Al₄Au₄Sr₃ (Immm) was studied in r²SCAN, where its resistivity times mean free path along worst axis equals 23.5 ×10⁻¹⁶ Ω m². Within evGW0 from r²SCAN, AlLi₂F₅ (Cmcm) is found to have a least direct gap by evGW0 of 13.79 eV. Within HSE06, GaLaI (P-3m1) is found to have a theoretical band gap of 0.00 eV. RhNaF₄ (P2₁/c) was studied in r²SCAN, where its mean Bader basin volume (Na) equals 8.4 Å³, its mean Bader basin volume (Rh) equals 11.9 Å³ and its mean Bader basin volume (F) equals 13.3 Å³. ordered Mg₀.₅Zn₀.₅S (R3m) (-4.5% biaxial strain in the (0001) plane, other dimensions held) was studied in PBEsol, where its energy relative to the unstrained cell equals 47.23 meV/atom and its mean in-plane stress, positive in tension equals -8.440 GPa. Within r²SCAN and r²SCAN+rVV10, In₂S₃ (Cmc2₁) is found to have a static dielectric constant of 11.3. In the lab, In2S3 (β, I41/amd) shows a static permittivity of 13.5 (300 K, n-type). Within r²SCAN shifted to the HSE06 gap, ordered OsAs₁.₅P₀.₅ (Pm) is found to have a refractive index at long wavelengths of 3.95, an electronic permittivity of 15.6, a refractive index at 589 nm of 4.57, a birefringence at long wavelengths of 0.487, a birefringence at 589 nm of 0.469 and an onset of direct absorption at 1 per μm of 1.63 eV. CeAgCd2 (Fm-3m) was studied in r²SCAN, where its density equals 8.40 g/cm³. Within SOGGA, Hg4Zn2S3Te3 (P3m1) (at 3 GPa) is found to have a volume of 26.0 Å³/atom. Within r²SCAN with HSE06 band edges, Sc on Mg's site in LiMg2RuH7 (P63/mmc) (in equilibrium with the phases into which the crystal would decompose) is found to have a formation energy with Fermi level in mid gap of -0.28 eV. Ga₃AuMg₃Ge₂ (P-62m) was studied in mBEEF, where its formation energy equals -0.25 eV/atom. Nb₃Sr₂TlO₁₀ (P4/mmm) was studied in r²SCANh, where its volume equals 14.6 Å³/atom. Within r²SCAN+rVV10, R-3 Pd₂₀Te₇ (10-11) with a P-6m2 WN (0001) overlayer is found to have a work of separation of 4.46 J/m², a shortest distance across of 2.63 Å and a contact potential of 0.427 eV. Within LDA, BiPbCu (F-43m) is found to have a theoretical band gap of 0.00 eV. CuSrLiF₆ (P312) (+0.75% uniaxial strain along [1-100]) was studied in WC, where its magnetic moment equals 0.22 μB/atom. Within r²SCAN+rVV10, CaSb2F8 (P1) is found to have a density of 4.64 g/cm³ and a cohesive energy of 4.31 eV/atom. Ag₆Ba₂As₅ (I4/mmm) was studied in r²SCAN, where its formation energy equals -0.43 eV/atom. Within r²SCAN, RhV₃Zr₂ (R-3m) is found to have a plasma frequency of 2.95 eV, a rms Fermi velocity of 3.49 ×10⁵ m/s, a resistivity times mean free path of 20.8 ×10⁻¹⁶ Ω m², a lowest plasma frequency of 2.82 eV, a highest plasma frequency of 3.20 eV and a resistivity times mean free path along best axis of 17.2 ×10⁻¹⁶ Ω m². TaSb₃O₈ (P1) was studied in r²SCAN, where its formation energy equals -1.96 eV/atom. Within r²SCAN+U, a random solid solution of V₂.₂₅Ti₀.₇₅O₅ (P-1) (remark: The cell didn't keep the structure that is given, since the atoms of one kind of site moved 0.08 Å together, so its values are those of a distorted form) is found to have a mean sizes of spin moments in atomic spheres (V) of 1.43 μB and a mean sizes of spin moments in atomic spheres (Ti) of 0.08 μB. perovskite VHoO₃ (at 600 K) was studied in r²SCAN+U, where its lattice thermal conductivity (a) equals 3.6 W/(m K), its lattice thermal conductivity (b) equals 3.2 W/(m K) and its lattice thermal conductivity (c) equals 3.2 W/(m K). CaCu4ZnGa2 (R-3m) was studied in r²SCAN, where its reflectance (450 nm) equals 48 %, its reflectance (550 nm) equals 76 %, its reflectance (633 nm) equals 82 % and its reflectance (650 nm) equals 82 %. Within HSE06, In₂Mg₂NaCl₇ (C2/m) is found to have a theoretical least direct gap of 4.17 eV and a theoretical band gap with spin-orbit coupling of 4.14 eV. Hf₂AsSe₆ (C2/m) was studied in r²SCAN+rVV10, where its theoretical band gap equals 0.00 eV. Within r²SCAN, ThCu₂Sr₂S₅ (C2/m) is found to have a theoretical band gap of 1.17 eV. BaAu2SnGe (P4/nmm) was studied in r²SCAN, where its volume equals 24.6 Å³/atom. Within HSE06, I-42d CuInSe₂ (110) on a F-43m BeTe (110) substrate is found to have a valence offset (film less substrate) of -0.19 eV. W₃V₂Nb₃ (Immm) was studied in r²SCAN, where its lattice constant a equals 3.191 Å, its lattice constant b equals 4.553 Å, its lattice constant c equals 17.64 Å, its density equals 12.08 g/cm³ and its mean distance to the nearest neighbour equals 2.659 Å. A (123)-oriented surface of Al₆Fe₅ (Immm) (Fe₂Al₃-terminated, with Fe beneath) was studied in r²SCAN, where its tensile surface stress averaged over directions equals 2.0 N/m. Within RPA@PBEsol, Fe₃MnNb₄ (Im-3m) (remark: doubtful: it includes the strain energy of another functional's geometry) is found to have an energy of mixing from NbMn and NbFe in the Pm-3m structure of 7.108 meV/atom. Within r²SCAN, PdMoTi₂ (P4/mmm) is found to have an elastic constant C44 of 33.28 GPa, a Poisson's ratio (Hill average) of 0.374, a longitudinal speed of sound in a polycrystal of 5.471 km/s, a transverse speed of sound in a polycrystal of 2.458 km/s and an elastic Debye temperature of 330.1 K. Within r²SCAN+rVV10, C18H26N2O20Yb2 (P-1) is found to have a gap slope with pressure of 0.0 meV/GPa, a theoretical gap slope with log volume of 0.00 eV, a theoretical least direct gap slope with log volume of 0.02 eV and a hydrostatic bulk modulus of 12.1 GPa.